DFT results

Sc2TaRu3 in Cmmm / r2SCAN meta-GGA / E_hull: 0.0 meV per atom / E_coh: 6.50 eV/atom / total density of states (TDOS) at E_F: 0.28 per eV per atom / unrenormalized Sommerfeld coefficient γ_0: 3.96 mJ/(mol K²) / density: 9.89 g/cm3 / formation energy per atom including spin-orbit coupling: -0.688 eV/atom
Zr3Co2Ru in Cmmm, no. 65 / r2SCAN meta-GGA / E_hull: 8 meV per atom / E_coh: 5.91 eV/atom / total density of states (TDOS) at E_F: 0.51 per eV per atom / unrenormalized Sommerfeld coefficient γ_0: 7.14 mJ/(mol K²) / density: 8.10 g/cm3